Pt5RhGe2 (Cm, monoclinic); DFT-r2SCAN; total spin moment 0.00 μB/formula unit
IrLu2H2 (I4/mmm, tetragonal); DFT-r2SCAN; total magnetic moment per formula unit 0.00 μB
SiPO5H (C2/c, monoclinic); r2SCAN+rVV10; total spin moment per formula unit 0.00 μB
Ga2HgTe2 (R-3m, rhombohedral); rev-vdW-DF2; net magnetisation 0.00 μB per formula unit
Zn2KPo2 (C2/m, monoclinic); DFT-r2SCAN; magnetic moment 0.00 μB per formula unit
Pd2CoNa2O6 (C2/m, monoclinic); r2SCAN+U; total magnetic moment 0.00 μB per formula unit
MnCu2 (Pnma); BEEF-vdW; total spin moment per formula unit 0.00 μB
Mo3Si2 (P4/mbm, tetragonal); DFT-r2SCAN; magnetic moment 0.00 μB/formula unit
Cu2S (P43212, tetragonal); DFT-r2SCAN; total magnetic moment per formula unit 0.00 μB
Sc2Sn2O7 (Pmmn); r2SCAN+rVV10; net magnetic moment 0.00 μB per formula unit
AlMoO7P (P-1, triclinic); r2SCAN+rVV10; total spin moment 0.00 μB per formula unit
SnAlPr (I41md, tetragonal); DFT-PBE (remark: another spin order may be lower); net magnetic moment 2.46 μB/formula unit
AuSb2O6 (P42/mnm, tetragonal); DFT-r2SCAN; net magnetic moment 0.00 μB/formula unit
HoB (R-3m, rhombohedral); r2SCAN+D4 (remark: 4f moments left out; the magnetic order is undecided); magnetic moment 0.1 μB/formula unit
Mg2BaTe3 (Cmcm, orthorhombic); r2SCAN+rVV10; total magnetic moment per formula unit 0.00 μB
CuAsO3 (R-3); DFT-r2SCAN; magnetic moment 0.00 μB per formula unit